DFT results

* zinc zirconium fluoride (ZnZrF₆) in R3̄: DFT (PBEsol) unit cell volume (hexagonal axes, Z = 3) 386.3 Å³
* PI₅ in P4/nmm: BEEF-vdW (remark: doubtful: it relaxed to a cell whose proportions differ from the given one's by over 8%) unit cell volume 561.9 Å³, number of atoms in the cell 12, volume per atom 46.82 Å³